First-principles data

compound	space group	functional	result
Cl4 Fe1 Na1	P212121, no. 19	r²SCAN+U	unit cell volume (24 atoms) 631.0 Å³
Hf1 Nb1 Sn1	I4mm, no. 107	LDA	cell volume (6 atoms) 116.9 Å³
GaWO4F	C2/c	r²SCAN	unit cell volume 393.1 Å³; number of atoms in the cell 28; volume per atom 14.04 Å³
M'-YTaO4	P2/c	SevenNet-0+D3(BJ) (machine-learned potential)	unit cell volume (12 atoms) 149.0 Å³